formula  space group  method  remark  result
Ir2ZnGa2  I4/mmm  SevenNet-l3i5 (machine-learned potential)  -  cell volume (Z = 2) 164.6 Å³; volume per atom 16.46 Å³
TiSnS4  Cm  PBE+D3(BJ)  -  cell volume 496.0 Å³; number of formula units Z 4
Au₂Rb₅CsBr₄  C2/m, #12  MACE-MPA-0 (machine-learned potential)  -  cell volume (24 atoms) 1040 Å³
Ru₂TaGe  Fm3̄m, #225  PBEsol  -  cell volume 231.7 Å³; number of formula units Z 4
SnSeTe  P63mc  LDA  -  cell volume 159.9 Å³; number of formula units Z 2
ordered Al₀.₂₅Ga₀.₇₅N  Cm, #8  PBEsol  -  cell volume (16 atoms) 178.2 Å³
Zn₂BaO₃  Cmc2₁, #36  r2SCAN  -  cell volume 358.6 Å³; number of formula units Z 4; volume per atom 14.94 Å³
ordered Nb₀.₂₅Ta₀.₇₅B  Pmm2, #25  PBEsol  -  cell volume (8 atoms) 89.13 Å³; volume per atom 11.14 Å³
CuCaP  P6₃/mmc, #194  r2SCAN  -  cell volume (Z = 2) 109.9 Å³
FeGa₃N₄  P4̄3m, #215  r2SCAN  not the ground state  cell volume 92.24 Å³; number of atoms in the cell 8
beta-O  R-3m  r2SCAN+D3(BJ)  doubtful  cell volume (hexagonal axes) 109.4 Å³; number of atoms in the cell 6
Cd₃Na  Pm3̄m, #221  PBE  -  cell volume (Z = 1) 95.88 Å³; volume per atom 23.97 Å³
Au₅Cr  Pmmm, #47  r2SCAN  -  cell volume (Z = 1) 103.2 Å³
Ca₄Mg₂As₂BiSb  Cm, #8  r2SCAN  -  cell volume 568.0 Å³; number of formula units Z 2; volume per atom 28.40 Å³
Ga₂Ni₄Ca  P4₂/mnm, #136  r2SCAN  -  cell volume 196.4 Å³; number of atoms in the cell 14; volume per atom 14.03 Å³
In3Al3Sb4As2  Cm  PBEsol  -  cell volume (Z = 2) 708.9 Å³
Ag2BC  P-6m2  SevenNet-0 (machine-learned potential)  -  cell volume 50.77 Å³; number of atoms in the cell 4
Ag₂Au₄YLa₅  I4mm, #107  MACE-MPA-0 (machine-learned potential)  -  cell volume (24 atoms) 644.0 Å³
HfSiGe2  Pm  PET-OMat-S (machine-learned potential)  doubtful  cell volume (4 atoms) 83.99 Å³
ZrNiB4  Cmmm  r2SCAN  -  cell volume (24 atoms) 212.6 Å³; volume per atom 8.860 Å³
Al₂CuTi₂  I4mm, #107  GAM  -  cell volume 151.0 Å³; number of atoms in the cell 10; volume per atom 15.10 Å³
VTiS₃  P2₁/m, #11  PBEsol  -  cell volume 156.7 Å³; number of formula units Z 2; volume per atom 15.67 Å³
Zn4S3Se  P-4m2  PBEsol  -  cell volume 159.7 Å³; number of atoms in the cell 8
ZrTiSi  R3m  PBEsol  -  cell volume (hexagonal axes) 170.8 Å³; number of formula units Z 3
B20 CoSi  P2₁3, #198  WC  -  cell volume 84.68 Å³; number of formula units Z 4
Ti2Ag  Fmmm  PBEsol  -  cell volume (12 atoms) 199.1 Å³; volume per atom 16.60 Å³
Zn₇Hg₇GdLiSe₈S₈  Cm, #8  r2SCAN+rVV10  -  cell volume 1507 Å³; number of atoms in the cell 64; volume per atom 23.55 Å³
ScCuCaSeS₂  Cmcm, #63  r2SCAN  -  cell volume 484.1 Å³; number of formula units Z 4
Al₁₅La₃Si₅O₃₇  Cc, #9  r2SCAN+D3(BJ)  doubtful: the cell isn't fully relaxed  cell volume 2404 Å³; number of formula units Z 4; volume per atom 10.01 Å³
MnAs  Pnma, #62  SevenNet-l3i5 (machine-learned potential)  -  cell volume (Z = 4) 114.9 Å³; volume per atom 14.36 Å³
InTlK₂Sb₂  Cm, #8  PBEsol  -  cell volume 434.9 Å³; number of atoms in the cell 12; volume per atom 36.24 Å³
powellite (MoCaO₄)  -  vdW-DF2  -  cell volume 333.4 Å³; number of atoms in the cell 24